DFT results

formula  space group  theory  distance to the valence top of the other spin [eV]
Ca2Na2F7  P-4m2, No. 115  r2SCAN  0.02